Calculated properties

WS2 (P63/mmc) by HSE06+D3 => net magnetic moment 0.00 μB/formula unit